DFT results

Compound & Symmetry & Method & Volume of the unit cell (Z = 4) [Å³] & Volume per atom [Å³] \\
\hline
BN & F-43m & PW91 & 47.60 & 5.950 \\